Computed values

CsRb3Cr2O8 (P-3m1) / r²SCAN / quadrupole coupling size (Cr) 1.80 MHz / highest NQR line (Cr) 0.899 MHz
ordered Cs0.5K0.5CdAs (P4mm) / r2SCAN+rVV10 / field gradient Vzz (Cs) -2.77 ×10²¹ V/m² / field gradient's asymmetry (Cs) 0.00 / quadrupole coupling size (Cs) 0.230 MHz / highest NQR line (Cs) 0.049 MHz / field gradient Vzz (K) 1.75 ×10²¹ V/m² / field gradient's asymmetry (K) 0.00
BaVS3 (Cmc21) / r²SCAN (remark: the magnetic order is undecided) / largest atomic moment 0.89 μB / magnetisation 0.00 T / lead of parallel spins over the best other order -1 meV per magnetic atom
X2-Sc2SiO5 (C2/c) / r²SCAN / electronic permittivity by r2SCAN 3.62
Pt3Fe (P4/mmm) / PBEsol+DMFT / largest lasting moment of a d shell in the paramagnet 2.871 μB / largest instantaneous moment of a d shell 3.019 μB
Ga12NiEr4 (Im-3m) / r²SCAN / bulk modulus 89 GPa
Na2TlMnCl8 (P-1) / r2SCAN+U+rVV10 / effective density of valence states at 300 K 2.1e+20 per cm³ / distance to the next valence band of its spin 0.14 eV / distance to the valence top of the other spin 0.28 eV
Ba2P7Cl (P2_1/m), evaluated at temperature T = 300 K / r2SCAN+rVV10 / median free path (heat carriers) 8.0 nm / median speed (heat carriers) 2.1 km/s / median lifetime (heat carriers) 4.6 ps
InGaSe2 (C2/c) / GGA-PBEsol / volume 24.6 Å³/atom
IrLa (R-3m) / r²SCAN / volume 30.9 Å³/atom
ZnSr2O3 (Pnma), negative charge carriers (e⁻) / HSE06 + spin-orbit coupling / Seebeck coefficient at 300 K (doping 1e+18 per cm³) -356 μV/K / Seebeck coefficient at 300 K (doping 1e+19 per cm³) -171 μV/K / Seebeck coefficient at 300 K (doping 1e+20 per cm³) -49 μV/K
ordered MoSe1.5S0.5 (P3m1) / r2SCAN+rVV10 / thermal pressure at 300 K (a) 1.8 MPa/K / thermal pressure at 300 K (b) 1.8 MPa/K / thermal pressure at 300 K (c) 0.62 MPa/K
Sn4MnTi (P6_222) / r²SCAN / largest atomic moment 3.66 μB / magnetisation 0.27 T / size of the spin polarisation at Fermi level 12 % / lead of parallel spins over the best other order 46 meV per magnetic atom
SnBeAg2Se4 (I-42m) / HSE06 + spin-orbit coupling / undoped Seebeck coefficient (600 K) -348 μV/K / undoped Seebeck coefficient (900 K) -244 μV/K
Ti25MnO52 (I-4) / r2SCAN+U / bulk modulus 196 GPa
ordered W0.75Mo0.25Te0.5Se1.5 (P-6m2), p-type conduction / r2SCAN + spin-orbit coupling (remark: The undoped crystal's own electrons and holes change the coefficient by 10 μV/K or more up to 10¹⁸ per cm³ at 600 K and up to 10¹⁹ at 900 K, and the second set's often at heavier doping and lower temperature too. Those values, of which some even have their sign reversed, hang on the gap, and on giving electrons and holes the same relaxation time. r2SCAN usually makes a gap too narrow. HSE06 gives these bands a gap of 1.08 eV) / Seebeck coefficient at 600 K (doping 1e+18 per cm³) 622 μV/K / Seebeck coefficient at 600 K (doping 1e+19 per cm³) 457 μV/K / Seebeck coefficient at 600 K (doping 1e+20 per cm³) 258 μV/K / Seebeck coefficient at 600 K (doping 1e+21 per cm³) 73 μV/K
TiPdB (P-3m1) / HISS / density of states within about 0.2 eV of the Fermi level 0.279 states/eV per atom
inverse spinel MgGa2O4 (Imma), interstitial O / HSE (remark: further charges may be stable) / transition level above valence band (+1/0) 1.02 eV / transition level below conduction band (+1/0) 3.53 eV / transition level above valence band (0/-2) 3.78 eV / transition level below conduction band (0/-2) 0.77 eV
C12H12Br2MnN4O2 (C2/c) / r2SCAN+rVV10 / mean spins with what they induce (Mn) 5 μB
WHf4 (I4/m) / HSE12s / theoretical band gap 0.00 eV
Pd2Rh3Nb3 (Pmmm) / r²SCAN / formation energy -0.41 eV/atom
WCs6As4 (P6_3mc) / r2SCAN+rVV10 / volume 41.3 Å³/atom
AlHf2NbO8 (I-4m2), -2.4% biaxial strain in the (001) plane, other dimensions held / LDA / theoretical band gap 2.44 eV
Li5Mn2Fe3O10 (P-1) / HSE / sizes of the largest moments within atomic spheres (Fe) 4.02 μB / sizes of the largest moments within atomic spheres (Mn) 3.22 μB / sizes of the largest moments within atomic spheres (O) 0.23 μB
wurtsalt ZrZnN2, N interstitial, chemical potential limit: equilibrium with host decomposition phases / r2SCAN with HSE06 band edges (remark: further charges may be stable) / formation energy with Fermi level in mid gap 3.20 eV
CaMgTiO4 (Pnma) / r²SCAN / bulk modulus 103 GPa
Rh2PdCs2S4 (Fmmm) / r2SCAN+rVV10 / volume 25.4 Å³/atom
marcasite-type CoTe2 / r²SCAN / states at the Fermi level per eV per atom of its element (Co 3d) 0.26 / states at the Fermi level per eV per atom of its element (Te 5s) 0.014 / states at the Fermi level per eV per atom of its element (Te 5p) 0.22
C22H8S6 (P-1) / HISS / theoretical smallest direct gap 1.428 eV
SrMo2O16P4 (P2_1/c) / r2SCAN+U / shear modulus 36.7 GPa / Young's modulus 95.3 GPa / Poisson ratio 0.30 / density 3.72 g/cm³ / hydrostatic bulk modulus 75.6 GPa / universal anisotropy index 0.95
YbMn4Cm3O12 (Pm) / r2SCAN+U / site moments (Yb) 0.78 μB
CaNiO3 (P63mc) / G0W0+BSE / energy of the lowest bright exciton 2.841 eV